Simulation summary

| crystal | symmetry | functional | remark | result |
|---|---|---|---|---|
| C3H5NO2SZn | P212121 | r²SCAN and r²SCAN+rVV10 | signs depend on the cell's orientation | r41^ion -0.10 pm/V; r52^ion 0.45 pm/V; r63^ion 0.31 pm/V |
| SrS3 | P-421m | DFT (r2SCAN) | signs depend on the cell's orientation | r41^ion 0.57 pm/V; r63^ion 0.51 pm/V |
| C24H20BCs | I-42m | r²SCAN and r²SCAN+rVV10 | signs depend on the cell's orientation | r41^ion -0.24 pm/V; r63^ion -0.22 pm/V |
| BaAl(BO3)F2 | P-62c | DFT (r2SCAN) | signs depend on the cell's orientation | r11^ion -0.63 pm/V |